Li5Pd [P-62m] by HSE06 → lowest optical phonon frequency at Γ (imaginary shown as negative) 120.3 1/cm
CsTlZrF6 [P312] by r2SCAN → lowest optical phonon frequency at Γ (imaginary shown as negative) -34.90 1/cm, ⟨ε_∞⟩ 2.139, zero-frequency electronic refractive index (directional average) 1.463, birefringence n_∥ − n_⊥ relative to the optic axis -0.079
Cu2ZnBr4 [P-42m], under 1.5 GPa pressure by GFN1-xTB (tight binding) → lowest optical phonon frequency at Γ (imaginary shown as negative) 53.67 1/cm
TiWNiAl [F-43m] by optPBE-vdW → lowest optical phonon frequency at Γ (imaginary shown as negative) 153.7 1/cm
RuMn [R-3m] by r2SCAN (remark: not the ground state; doubtful) → lowest optical phonon frequency at Γ (imaginary shown as negative) -93.31 1/cm
SrCaFe4Ge4 [Cmmm] by PET-OMat-S (machine-learned potential) → lowest optical phonon frequency at Γ (imaginary shown as negative) 77.25 1/cm
Al4NSb3 [I-42m], +1.5% uniaxial strain along [110] by r2SCAN → lowest optical phonon frequency at Γ (imaginary shown as negative) 90.83 1/cm
MgZn4SeTe4 [R3m], under 1 GPa pressure by PBEsol → lowest optical phonon frequency at Γ (imaginary shown as negative) 24.68 1/cm